Calculated properties

Crystal; Space group; Theory; C44 [GPa]; C55 [GPa]; C66 [GPa]; C15 [GPa]; C25 [GPa]; C35 [GPa]
monoclinic Cu5Ge2S7; No. 5; DFT (r2SCAN); 50.3; 31.5; 50.8; -13.5; 0.1; 12.0